First-principles data

1. vacancy-ordered double perovskite Cs2TeBr6: G0W0@r2SCAN (with r2SCAN's spin-orbit coupling added) computed excess of the least direct gap over the band gap by G0W0 with spin-orbit coupling 0.30 eV